{"formula": "cubic LaAlO₃ (110)/SiO₂ (110) [I4̄2d]", "measured": "the interface of SiO2 with LaAlO3: valence band offset 2.5 eV (LaAlO3's edge is the higher)", "xc": "r²SCAN+rVV10 with HSE06 band edges", "valence offset (film less substrate) [eV]": 1.99, "conduction offset (film less substrate) [eV]": -0.97}